Simulation summary

- Mo2O3 in Ia-3, (111) surface, on: cation: r2SCAN+U CO adsorption energy (ΔE_ads) at a cationic metal or metalloid center -1.06 eV
- MoCu₂O₄ in No. 15, (100) surface plane, on: cation: r2SCAN+U CO adsorption energy (ΔE_ads) at a cationic metal or metalloid center -1.35 eV, H₂O adsorption energy (ΔE_ads) at a cationic metal or metalloid center -0.65 eV, E_ads(CO) − E_ads(H₂O) on a metal or metalloid ion -0.71 eV
- MoNiSr₂O₆ in No. 87, (101) surface plane: r2SCAN+U CO adsorption energy (ΔE_ads) at a cationic metal or metalloid center -0.65 eV